* Hf$_{6}$C in P-31m: LDA atomic volume 18.9 Å^3/atom
* ordered Sn$_{0.25}$Ge$_{0.5}$Si$_{0.25}$ in I-42d: PBEsol compression modulus 66 GPa
* Sc$_{2}$NiAu in P4/mmm: r²SCAN average interband ε₂ between 800 and 2500 nm 7.9
* Nb$_{2}$V$_{3}$Mo in R-3m: r²SCAN average interband ε₂ between 800 and 2500 nm 44
* Li$_{3}$PaNp$_{2}$Te$_{6}$ in C2/m: r2SCAN+rVV10 abs(m$_{spin}$) on Pa (SOC) 1.23 μB, abs(m$_{spin}$) on Np (SOC) 3.76 μB, spin contribution to the total magnetic moment with SOC 9.66 μB per formula unit
* GePH in Cmc2$_{1}$: r2SCAN+rVV10 shifted to the HSE06 gap n(0) 2.99, high-frequency dielectric constant ε$_{∞}$ 8.92, real part of the complex refractive index at 589 nm 3.44, birefringence in the long-wavelength limit 0.211, birefringence at a wavelength of 589 nm 0.378, lowest photon energy with direct absorption coefficient α$_{dir}$ ≥ 1 μm⁻¹ 2.14 eV
* CaYO(BO$_{3}$) in Pnma, inner-shell 2p electrons of Ca atoms, reference: calcium, in space group 225: r²SCAN core-level binding energy referenced to the VBM 344.26 eV, core-level ΔE$_{b}$ -1.94 eV, initial-state BE shift -4.86 eV, core-level shift due to final-state effects 2.91 eV
* Cr$_{2}$B$_{5}$ in P-3m1, (01-12) face: r²SCAN surface energy σ 2.51 J m-2
* Sr$_{4}$ZnO$_{5}$ in Pnma: r²SCAN calculated direct gap E$_{g}$^dir 3.02 eV
* Cr2ZnC in P63/mmc: r²SCAN mean Cr Bader volume 10.0 Å^3, mean Zn Bader volume 15.6 Å^3, mean C Bader volume 9.5 Å^3
* C$_{2}$H$_{6}$Cu in P2$_{1}$/c: r2SCAN+D3(BJ) calculated energy gap 0.00 eV
* La2Mn2Cu15 in R-3m: r²SCAN mean Bader effective charge Q$_{B}$ of La 1.48 e, mean Bader effective charge Q$_{B}$ of Mn 0.53 e, mean Bader effective charge Q$_{B}$ of Cu -0.27 e
* Cs$_{2}$PtF$_{6}$ in P-3m1: SCAN (remark: doubtful) harmonic average of the effective mass of holes over crystal directions 7.248 m_e
* CuAu-type In$_{0.5}$Ga$_{0.5}$P, conduction electrons: r2SCAN with spin–orbit coupling maximum S²σ/τ at 300 K for abs(S) ≥ 100 μV/K 2.8 ×10¹⁰ W/(m K² s), maximum S²σ/τ at 600 K for abs(S) ≥ 100 μV/K 18 ×10¹⁰ W/(m K² s)
* LiBeSb in P6$_{3}$mc, at a temperature of 300 K: r²SCAN cutoff frequency for 50% of the phonon heat transport in 100 nm grains 85 cm^-1, cutoff frequency for 90% of the phonon heat transport in 100 nm grains 115 cm^-1
* Hf$_{3}$ZrN$_{3}$ in R3m: SevenNet-0 (machine-learned potential) softest optical mode frequency at q = 0 (negative if unstable) 53.56 cm^-1